DFT results

Task: estimate the r2SCAN result for Cs2KIrF6 [Fm-3m].
Answer: energy above the ground-state hull 0.0 meV per atom, E_coh per atom 4.02 eV per atom, volumetric mass density 5.39 g cm⁻³ and formation energy per atom including spin-orbit coupling -2.565 eV per atom

Q: What does r2SCAN+rVV10 give for cristobalite-like GeSe2 [I-42d]?
A: The energy above the ground-state hull is 0.0 meV per atom, the E_coh per atom is 3.46 eV per atom and the volumetric mass density is 4.73 g cm⁻³.
Experimentally, GeSe2 (amorphous) has a density of 4.16 g/cm³ (293 K). Experimentally, GeSe2 (phase not stated) has a cohesive energy of 3.14 eV per atom (heats of formation).

Task: estimate the r2SCAN+U result for InMnTeO₆ [Pc, No. 7].
Answer: energy above the ground-state hull 36 meV per atom, volumetric mass density 6.26 g cm⁻³ and formation energy per atom including spin-orbit coupling -1.628 eV per atom

Task: estimate the r2SCAN result for Zr₂EuPbO₆ [Imm2, No. 44].
Answer: energy above the ground-state hull 52 meV per atom, E_coh per atom 6.47 eV per atom, volumetric mass density 7.58 g cm⁻³ and formation energy per atom including spin-orbit coupling -3.095 eV per atom

Q: What does r2SCAN+rVV10 give for K2CaNpSe4 [P2/m]?
A: The energy above the ground-state hull is 0.0 meV per atom, the E_coh per atom is 4.29 eV per atom and the volumetric mass density is 4.76 g cm⁻³.

Task: estimate the r2SCAN+rVV10 result for InErPbCl₆ [P3̄1c, No. 163] (remark: 4f levels left out).
Answer: energy above the ground-state hull 51 meV per atom, volumetric mass density 4.08 g cm⁻³ and formation energy per atom including spin-orbit coupling -1.839 eV per atom

Task: estimate the r2SCAN+rVV10 result for Se₃S₂ [Cc, No. 9].
Answer: energy above the ground-state hull 121 meV per atom, E_coh per atom 2.73 eV per atom and volumetric mass density 3.08 g cm⁻³

Q: What does r2SCAN give for Ba3ZnTa2O9 [P-3m1]?
A: The energy above the ground-state hull is 0.0 meV per atom, the E_coh per atom is 6.38 eV per atom, the volumetric mass density is 7.92 g cm⁻³ and the formation energy per atom including spin-orbit coupling is -3.106 eV per atom.
In the lab, Ba3ZnTa2O9 (P-3m1) shows a density of 7.944 g/cm³ (perovskite, theoretical density from lattice constants).

Task: estimate the r2SCAN+U result for CuTb₂B₈O₁₆ [P2₁/c, No. 14] (remark: 4f levels left out).
Answer: energy above the ground-state hull 23 meV per atom, volumetric mass density 4.52 g cm⁻³ and non-4f contribution to the total magnetic moment 1 μB per formula unit

Q: What does r2SCAN+rVV10 give for Cs2ReBr2Cl4 [I4/mmm]?
A: The energy above the ground-state hull is 2 meV per atom, the E_coh per atom is 3.54 eV per atom, the volumetric mass density is 4.53 g cm⁻³ and the formation energy per atom including spin-orbit coupling is -1.560 eV per atom.

Task: estimate the r2SCAN+rVV10 result for C16H16Se4 [P21/c].
Answer: energy above the ground-state hull 373 meV per atom, E_coh per atom 4.53 eV per atom and volumetric mass density 2.15 g cm⁻³

Q: What does r2SCAN give for OsCrBaO₆ [P312, No. 149]?
A: The energy above the ground-state hull is 76 meV per atom, the E_coh per atom is 5.43 eV per atom, the volumetric mass density is 6.06 g cm⁻³ and the formation energy per atom including spin-orbit coupling is -2.017 eV per atom.

Task: estimate the r2SCAN result for CrZnCa₂N₄ [Pmn2₁, No. 31].
Answer: energy above the ground-state hull 48 meV per atom, E_coh per atom 4.37 eV per atom and volumetric mass density 3.98 g cm⁻³

Task: estimate the r2SCAN+rVV10 result for C₂₀H₁₂Cl₂N₂Pd [P1̄, No. 2].
Answer: energy above the ground-state hull 333 meV per atom, E_coh per atom 5.31 eV per atom and volumetric mass density 1.80 g cm⁻³

Task: estimate the r2SCAN result for tin niobate (SnNb₂O₆) [R3m, No. 160].
Answer: energy above the ground-state hull 30 meV per atom, E_coh per atom 6.24 eV per atom, volumetric mass density 5.32 g cm⁻³ and formation energy per atom including spin-orbit coupling -2.553 eV per atom

Task: estimate the r2SCAN+rVV10 result for cinnabar-type mercury selenide.
Answer: energy above the ground-state hull 0.0 meV per atom, E_coh per atom 1.98 eV per atom, volumetric mass density 8.89 g cm⁻³ and formation energy per atom including spin-orbit coupling -0.259 eV per atom
In the lab, HgSe (F-43m) shows a cohesive energy of 1.73 eV per atom. In the lab, HgSe (tiemannite, F-43m) shows a density of 8.239 g/cm³ (calculated from X-ray cell). In the lab, HgSe (α, F-43m) shows a formation enthalpy of -57.011 kJ/mol (298 K).

Q: What does r2SCAN give for K₇NbS₆O₂₄ [R3̄, No. 148]?
A: The energy above the ground-state hull is 0.0 meV per atom, the E_coh per atom is 4.55 eV per atom and the volumetric mass density is 2.52 g cm⁻³.

Task: estimate the r2SCAN+U result for LiMo2O3(PO4)2 [P21/m].
Answer: energy above the ground-state hull 3 meV per atom and volumetric mass density 3.60 g cm⁻³

Q: What does r2SCAN give for RuCr₂Se₄ [P1̄, No. 2]?
A: The energy above the ground-state hull is 106 meV per atom, the E_coh per atom is 3.94 eV per atom and the volumetric mass density is 5.98 g cm⁻³.

Q: What does r2SCAN+rVV10 give for YbNa₃At₆ [C2, No. 5] (remark: One compound that might be among its lowest competing phases, Yb6At13 (structure by analogy, space group P-1, with 38 atoms in its primitive cell), went uncalculated, so the energy above the hull may be too low)?
A: The energy above the ground-state hull is 25 meV per atom.

Task: estimate the r2SCAN result for TlC₃H₂S [P1̄, No. 2].
Answer: energy above the ground-state hull 143 meV per atom, E_coh per atom 4.70 eV per atom, volumetric mass density 4.39 g cm⁻³ and formation energy per atom including spin-orbit coupling -0.026 eV per atom

Task: estimate the r2SCAN result for GaSbF6 [C2/m].
Answer: energy above the ground-state hull 98 meV per atom, E_coh per atom 3.93 eV per atom, volumetric mass density 4.11 g cm⁻³ and formation energy per atom including spin-orbit coupling -2.586 eV per atom

Task: estimate the r2SCAN result for AgPN₂ [I4̄2d, No. 122].
Answer: energy above the ground-state hull 114 meV per atom, E_coh per atom 4.13 eV per atom and volumetric mass density 6.28 g cm⁻³

Task: estimate the r2SCAN+rVV10 result for InBi₂Se₄Cl [C2/m, No. 12].
Answer: energy above the ground-state hull 3 meV per atom, E_coh per atom 3.15 eV per atom, volumetric mass density 7.02 g cm⁻³ and formation energy per atom including spin-orbit coupling -0.595 eV per atom

Q: What does r2SCAN+rVV10 give for NbAg₃Cl₈ [C222, No. 21]?
A: The energy above the ground-state hull is 57 meV per atom, the E_coh per atom is 3.30 eV per atom and the volumetric mass density is 3.81 g cm⁻³.

Task: estimate the r2SCAN result for GaDy₃S₆ [Cmc2₁, No. 36] (remark: 4f levels left out).
Answer: energy above the ground-state hull 0.0 meV per atom and volumetric mass density 5.47 g cm⁻³
In the lab, GaDy3S6 (Cmc21) shows a density of 5.58 g/cm³ (orthorhombic, X-ray density).

Task: estimate the r2SCAN result for PuTh₂O₆ [P3̄m1, No. 164].
Answer: energy above the ground-state hull 12 meV per atom, E_coh per atom 7.55 eV per atom, volumetric mass density 10.48 g cm⁻³ and formation energy per atom including spin-orbit coupling -3.987 eV per atom

Q: What does r2SCAN+rVV10 give for OsSrLi₂Cl₈ [P1̄, No. 2]?
A: The energy above the ground-state hull is 77 meV per atom, the E_coh per atom is 3.67 eV per atom, the volumetric mass density is 3.33 g cm⁻³ and the formation energy per atom including spin-orbit coupling is -1.652 eV per atom.

Q: What does r2SCAN+rVV10 give for Tc₂MgO₈ [P3̄m1, No. 164]?
A: The energy above the ground-state hull is 0.0 meV per atom, the E_coh per atom is 5.27 eV per atom and the volumetric mass density is 3.45 g cm⁻³.

Q: What does r2SCAN+rVV10 give for Mg₂Fr₂Po₃ [C2/m, No. 12]?
A: The energy above the ground-state hull is 45 meV per atom, the volumetric mass density is 6.09 g cm⁻³ and the formation energy per atom including spin-orbit coupling is -0.876 eV per atom.

Task: estimate the r2SCAN+rVV10 result for CuYKBr₅ [C2/c, No. 15].
Answer: energy above the ground-state hull 52 meV per atom, E_coh per atom 3.73 eV per atom and volumetric mass density 3.89 g cm⁻³

Q: What does r2SCAN give for Eu₂CN₂Cl₂ [C2/m, No. 12]?
A: The energy above the ground-state hull is 0.0 meV per atom, the E_coh per atom is 5.21 eV per atom and the volumetric mass density is 4.80 g cm⁻³.